Calculated properties

crystal; symmetry; functional; remark; result
VCu2KS4; P-42m; DFT-PBE; -; total spin moment per formula unit 0.00 μB
Co3Ni2Al3; P4/mmm; DFT (r2SCAN); the magnetic order is undecided; magnetic moment 5.31 μB per formula unit
TlSe-type GaInSe2; -; DFT (r2SCAN); -; total magnetic moment 0.00 μB/formula unit
Fe4O5; Cmcm; DFT (r2SCAN); -; magnetic moment 0.07 μB/formula unit
Ga12P10Se2S; Imm2; DFT (r2SCAN); -; magnetic moment per formula unit 0.00 μB
SrAu2As4; Fddd; DFT (r2SCAN); -; total spin moment per formula unit 0.00 μB
TaCsS3; P63/mmc; DFT (r2SCAN); -; total spin moment 0.00 μB per formula unit
MnKCsF4; I4mm; DFT (r2SCAN); other calculations of this phase find no net moment; magnetic moment 5.00 μB per formula unit
lithium borohydride (LiBH4); P42/m; DFT (r2SCAN); -; total magnetic moment per formula unit 0.00 μB
Pt2Ag2Hg3; I4/mmm; DFT (r2SCAN); -; net moment 0.00 μB per formula unit
FeV3Sr6O14; Amm2; PBE+U; another spin order may be lower; total magnetic moment 7.01 μB/formula unit
Al3Ga4TlSr3Ge16; P-43n; DFT (r2SCAN); -; total magnetic moment 0.00 μB/formula unit
Ra5Ge3; I4/mcm; DFT (r2SCAN); -; magnetic moment 0.00 μB per formula unit
Al2Ga3ZnZr2; I4mm; DFT (r2SCAN); -; total magnetic moment 0.00 μB per formula unit
NaPbSn; P-6m2; DFT (r2SCAN); -; net moment per formula unit 0.00 μB
LaLuF6; Pmn21; DFT (r2SCAN); -; total spin moment per formula unit 0.00 μB
AlPd2Li; Fm-3m; DFT (r2SCAN); -; total magnetic moment 0.00 μB per formula unit
silver pertechnetate (AgTcO4); I41/amd; r2SCAN+rVV10; -; total spin moment 0.00 μB per formula unit
U3LiO8; P-6; hybrid DFT (HSE06); -; net magnetic moment 0.00 μB per formula unit
In2MgNa; P4/nmm; DFT (r2SCAN); -; net moment 0.00 μB per formula unit
RbFeO2; I-42d; hybrid DFT (HSE06); -; net moment 0.00 μB per formula unit
GeSi7O16; P3121; hybrid DFT (HSE06); -; magnetic moment per formula unit 0.00 μB
Ti4ScSi3; Cmcm; DFT-PBE; -; net magnetic moment 0.00 μB/formula unit
LaIrC2; P41; DFT-PBE; -; magnetic moment 0.00 μB/formula unit